[HSE06+SOC] Ag2HgSiSe3S (space group #8): intrinsic thermopower along the most conductive direction at 600 K = -628 μV/K, intrinsic thermopower along the most conductive direction at 900 K = -442 μV/K, S (undoped, second-best conducting axis, 600 K) = -592 μV/K, S (undoped, second-best conducting axis, 900 K) = -433 μV/K, Seebeck coefficient S of the undoped material at 600 K along the principal axis of lowest conductivity = -795 μV/K, Seebeck coefficient S of the undoped material at 900 K along the principal axis of lowest conductivity = -500 μV/K